Computed values

Compound, Symmetry, Theory, Remark, Net magnetic moment [μB per formula unit]
MoFeGe, F-43m, r2SCAN, -, 0.00
BaLa5Ga3, P-1, r2SCAN, the magnetic order is undecided, 1.0
CaHgSn2P4, I-4, r2SCAN+rVV10, -, 0.00
L10 FePt, P4/mmm, r2SCAN-L, -, 3.35
Ni3Pd, P-6m2, WC, another spin order may be lower, 2.36
CoFe, Pm-3m, LDA, -, 4.32
CuRh2Zn, I-4m2, r2SCAN, another spin order may be lower, 1.08
1T-ZrSe2, P-3m1, optB86b-vdW, -, 0.00
K2PdH2, Immm, PBE, -, 0.00
cubic Laves phase LuIr2, -, r2SCAN, -, 0.00
Fe7InN2, Fm-3m, r2SCAN, -, 17.60
Cd(SCN)2, Pm, r2SCAN, -, 0.00
KTiOS, Pmm2, LAK, another spin order may be lower, 1.0
Cr2CN, C2/m, r2SCAN, -, 0.00
Pb15ZnTe16, R3m, HSEsol, -, 0.00
NaCl-type USb, -, optB86b-vdW, another spin order may be lower, 2.65
PbSn2Br6, R-3, r2SCAN+rVV10, -, 0.00
LiCrVTe3, Cmc2_1, r2SCAN+rVV10, -, 0.00
Ta4VCr2N7, C2/m, HSE06, another spin order may be lower, 6.41
Ba2Ir2Zn, Immm, r2SCAN, -, 0.00
Sc8Ga2Sn, C2/m, r2SCAN, -, 3.46
Rb2KNaS4, C2, r2SCAN+rVV10, -, 0.00
Co2Ga2Se5, P-3m1, HSE06, another spin order may be lower, 2.00
Nd2Fe15Co2, R-3m, r2SCAN, 4f moments left out, 42.11
Ba4Mn3Ga(P2O7)4, P1, r2SCAN+U, the magnetic order is undecided, 6.00
AlIrCl6, C2, r2SCAN+rVV10, -, 0.00
CuCoCl3I, P1, HSE06, another spin order may be lower, 4.00
Mn3Cu3Sn2, P4mm, PBEsol, another spin order may be lower, 7.78
K3Cu2FeCl9, C2/m, r2SCAN+U, -, 0.00
Y2Mn2CoRuGe4, C222, MVS, another spin order may be lower, 7.70
K2NaP, P6_3/mmc, r2SCAN+rVV10, -, 0.00
Fe2Ga3, P-3m1, LDA (VWN), other calculations of this phase find no net moment, 3.73